Calculated properties

magnesium phosphide (MgP) (space group Fm-3m), wavelength: 532, thickness: 10 / DFT (PBEsol) / 532 nm reflectivity contrast between light polarizations 0 points